First-principles data

orthorhombic TlCuZrS3 (thallium copper zirconium sulfide) [Cmcm] by HSE06 + SOC → undoped carriers of each sign (900 K) 1.6e+16 per cm³